First-principles data

Formula, Symmetry, Functional, Remark, Magnetic moment [μB per formula unit]
α-ZrSi, Pnma, r2SCAN, -, 0.00
LiY2Si2, P4/mbm, PBE, -, 0.00
NiThO3, Pnma, r²SCAN+U, -, 0.00
RhTl8U2, P4/mmm, rev-vdW-DF2, another spin order may be lower, 4.47
BiCl6Cs3, I4/m, r²SCAN+rVV10, -, 0.00
Ce2O2Se, P-3m1, HSE06, other calculations of this phase find no net moment, 2.0
CsGe5Y4, Cmcm, r2SCAN, -, 0.00
GeNiO5Ru, P-1, r²SCAN+U, the magnetic order is undecided, 2.03